{"formula": "amorphous Al2O3 covered by crystalline Mo3Nb, interfacial oxygen 2 nm⁻²", "xc": "r²SCAN", "remark": "a learned potential made the glass", "work function of the parted electrode [eV]": 4.711, "unrelaxed work of separation [J/m²]": 2.319}
{"formula": "HfRu on amorphous Al2O3", "xc": "r²SCAN", "remark": "a learned potential made the glass", "work function of the parted electrode [eV]": 3.51, "unrelaxed work of separation [J/m²]": 2.84}